Simulation summary

Q: What does isotropic Eliashberg theory in r2SCAN give for Ni2Ga3 (P-3m1)?
A: The isotropic Eliashberg T_c is 0.0 K.

Task: estimate the HSE06 hybrid DFT result for RbCoSbCl6 (P312).
Answer: max abs(m) in Co atomic spheres 2.70 Bohr magnetons

Task: estimate the r2SCAN meta-GGA result for Sc4P3S (Pm-3m).
Answer: ΔH_f -1.85 eV per atom

Task: estimate the r2SCAN meta-GGA result for Pd2PtSn4 (R-3m).
Answer: mean Pd Bader volume 20.1 Å3, mean Pt Bader volume 23.1 Å3 and mean Sn Bader volume 21.2 Å3

Task: estimate the r2SCAN+rVV10 result for C10H8N6O4Tl2 (P2_1/c).
Answer: m_e* at 3° from a 2.4 m_0, m_e* (3° from c*) 17 m_0 and m_e* along b 20 m_0

Task: estimate the r2SCAN+rVV10 result for Ga2Te2Se (Cc) (temperature: 600 K).
Answer: κ_ph ∥ a 0.96 W/m·K, κ_ph ∥ b 0.80 W/m·K and lattice thermal conductivity along the c axis 1.4 W/m·K

Q: What does r2SCAN+rVV10 with HSE06 band edges give for Fm-3m CaF2(111) on R-3m YOF(01-12), fit 2?
A: The band offset VBM(CaF2) − VBM(YOF) is -2.42 eV and the band offset CBM(CaF2) − CBM(YOF) is 0.415 eV.

Task: estimate the r2SCAN meta-GGA result for Ti2S (Pnnm) (at 600 K).
Answer: median velocity of phonons carrying heat along the worst-conducting direction 2.7 km/s and median relaxation time of heat-carrying phonons along the lowest-κ direction 5.1 ps

Q: What does r2SCAN+rVV10 give for tantalum oxide tribromide (C2/m) (temperature: 300 K)?
A: The cubic anharmonic force as a percentage of the harmonic force at classical thermal displacements is 17, the % of heat-carrying phonon scattering from 4ph processes is 13 and the 100 × κ_C/(κ_P + κ_C) is 3.

Task: estimate the HSE06 hybrid DFT result for CuAg2Al (I4/mmm) (on the lattice of CuAg2In).
Answer: lowest zone-centre optic mode frequency (negative when imaginary) 46.38 1/cm

Q: What does r2SCAN+rVV10 give for Sb3AsTe6 (P2_1/m)?
A: The magnetization M is 0.00 Bohr magnetons per atom.

Q: What does PBEsol+DMFT give for TiAgGa (P6_3/mmc) (+1.5% (0001) biaxial strain, out-of-plane dimension fixed)?
A: The largest paramagnetic-state d-shell local moment at long times is 0.432 Bohr magnetons, the maximum equal-time d-shell moment is 1.721 Bohr magnetons and the quasiparticle mass enhancement is 1.355.

Q: What does r2SCAN meta-GGA give for In2GeS (I-42d)?
A: The ε_∞ is 11.93.

Q: What does r2SCAN+U give for NiScTeO6 (P4_2nm)?
A: The phonon free energy at 50 K is 72 meV/atom, the phonon free energy at 100 K is 71 meV/atom, the phonon free energy at 200 K is 64 meV/atom, the phonon free energy at 298 K is 50 meV/atom, the phonon free energy at 600 K is -27 meV/atom and the phonon free energy at 1000 K is -185 meV/atom.

Q: What does r2SCAN, from the optical spectrum give for U2Ga3Al (P63/mmc)?
A: The plasma frequency of the conduction electrons is 2.36 eV.

Q: What does r2SCAN meta-GGA give for Zr4PtAu3 (Cm)?
A: The mean Zr Bader volume is 14.3 Å3, the mean Pt Bader volume is 26.1 Å3 and the mean Au Bader volume is 25.8 Å3.